Simulation summary

aluminium (Al) | r²SCAN | London magnetic penetration depth 19 nm | coherence length 4900 nm | phonon-enhanced Sommerfeld coefficient 1.2 mJ/(K² mol of formula units) | Fermi-level density of states g(EF) summed over spin 0.38 per eV per atom | ħω_p 12.4 eV | rms electron speed at EF 1.57 ×10⁶ m/s [experiment: Sommerfeld coefficient 1.35 mJ/(mol K²) (face-centered cubic), plasma energy 14.75 eV (fcc, optical)]
molybdenum (Mo) | r²SCAN | London magnetic penetration depth 27 nm | coherence length 1300 nm | phonon-enhanced Sommerfeld coefficient 1.8 mJ/(K² mol of formula units) | Fermi-level density of states g(EF) summed over spin 0.54 per eV per atom | ħω_p 8.7 eV | rms electron speed at EF 0.91 ×10⁶ m/s [experiment: Sommerfeld coefficient 1.83 mJ/(mol K²), plasma energy 5.78 eV (from infrared Drude fit, optical)]